DFT results

We ran DFT-r2SCAN on tetragonal CsRb2UF7 (#127) and found that its volume of the conventional unit cell is 458.3 Å³, its number of atoms in the cell is 22 and its volume per atom is 20.83 Å³.

When triclinic Ca5Li (#2) is calculated with PET-OMat-S (machine-learned potential), the cell volume V (Z = 1) is 234.0 Å³.